According to BEEF-vdW against the same mixture relaxed again, SrMgF4 in C2/c (compare: mixture) has a ΔE vs. competing-phase mixture (BEEF-vdW) of 38 meV/atom.